Simulation summary

PBEsol+DMFT gives CrAl (I41/amd) a largest long-lived d-shell local moment in the paramagnetic state of 1.876 Bohr magnetons, a largest instantaneous d-shell magnetic moment of 2.686 Bohr magnetons and a ratio of the quasiparticle effective mass to the band mass of 3.741. PET-MAD-S 1.6 (machine-learned potential) gives ordered Mg0.25Cd0.75Te (P-43m) a direction-averaged lattice contribution to the thermal conductivity at 300 K of 4.737 W m⁻¹ K⁻¹ and a mean κ_lat of the monoisotopic crystal at T = 300 K of 4.809 W m⁻¹ K⁻¹. r2SCAN+SOC predicts that Nb2BSb (P63/mmc) (on the lattice of Nb2BAs) has a density of states within about 0.2 eV of the Fermi energy of 0.300 states/eV per atom. r2SCAN+rVV10 predicts that Ag3Po2Cl2 (C2/m) has a lightness (L*) of 62, a redness (a*) of -2, a b* value of -7 and a C*ab of 7. r2SCAN+U gives SrFe3(CO3)4 (R3) a number of 3d electrons per iron atom in filled states of 6.2, a centroid of the occupied Fe 3d PDOS (E_VBM = 0) of -3.29 eV, a number of 2p electrons per carbon atom in filled states of 1.4, a centroid of the occupied C 2p PDOS (E_VBM = 0) of -7.68 eV, a number of 2p electrons per oxygen atom in filled states of 4.9 and a centroid of the occupied O 2p PDOS (E_VBM = 0) of -4.84 eV. r2SCAN+rVV10 predicts that Fe2VSe3 (P21/m) has a principal component of the electric field gradient at the vanadium site of 2.01 ×10²¹ V/m², an electric field gradient asymmetry η at the vanadium nucleus of 0.10, a magnitude of the V quadrupole coupling constant of 2.53 MHz and a highest nuclear quadrupole resonance frequency of vanadium of 0.542 MHz. PBEsol + spin-orbit coupling predicts that rock-salt HfN (Fm-3m) has a λep of 0.72, a Σλ_ν/λ for the three lowest phonon branches (ν = 1–3) of 67 %, a superconducting Tc of 7.3 K, a superconducting Tc from anisotropic theory of 7.7 K, a Tc^McMillan of 8.4 K and an Allen–Dynes Tc of 8.8 K. Measurements on HfN (Fm-3m) find a superconducting temperature of 6.2 K. r2SCAN predicts that HfNbRu2 (Fm-3m) has an optical reflectivity R at 450 nm of 53 %, an optical reflectivity R at 550 nm of 53 %, an optical reflectivity R at 633 nm of 51 % and an optical reflectivity R at 650 nm of 51 %. r2SCAN with HSE06 band edges predicts that a Ta-for-Hf substitution (TaHf) in Ba3HfF10 (barium hafnium fluoride) (Cmcm) has an emission FWHM at 300 K for hole capture in charge state 0 of 0.74 eV. HSE06 predicts that a Si-for-Ga substitution (SiGa) in corundum-type gallia (remark: further charges may be stable) has a donor level (1+/0) above Ev of 4.60 eV and a donor level (1+/0) below Ec of 0.02 eV. As measured, Ga2O3 (β, C2/m) has a defect level below the conduction band of 28.5 meV, or 0.0285 eV (single crystal, for Si, donor, donor density 1.43e17 cm-3, CZ bulk, temperature-dependent Hall effect) and a defect level below the conduction band of 30 meV, or 0.03 eV (for Si, donor, low donor concentration limit, approximate, temperature-dependent Hall effect). SevenNet-l3i5 (machine-learned potential) gives CsBiSTe (R3m) a frequency of the lowest Γ-point optical mode (negative values denote imaginary frequencies) of 32.36 cm⁻¹. r2SCAN+rVV10 gives BiSb4S8 (F-43m) an unscreened free-electron (Drude) plasma energy of 1.08 eV, a position of the lowest plasmon resonance of 0.64 eV, a spectral width of the transmission window above the plasmon of 0.00 eV, a solar energy absorption of an opaque layer of 67 %, a light transmittance τv of a 10 nm layer of 39 % and an average interband ε₂ between 800 and 2500 nm of 1.5. r2SCAN+rVV10 predicts that MnGeSe4 (P2/m) has a mass density of 5.55 g/cc. r2SCAN with HSE06 band edges gives the Ta5Sb4/O-terminated diamond(001) interface (remark: this method failed its lab check) a Schottky barrier Φn of 2.69 eV and a Schottky barrier Φp of 2.60 eV. r2SCAN predicts that the (110) surface of NiSbTe (P213) (8.9 Å film) has a mean distance to the closest neighbouring atom of 2.506 Å, a slab thickness between the outermost nuclei of 8.351 Å and a shortest interatomic distance d_min of 2.422 Å. r2SCAN gives Ba2MgF6 (barium magnesium fluoride) (P-3m1) a mean atomic volume of 14.3 Å^3/atom.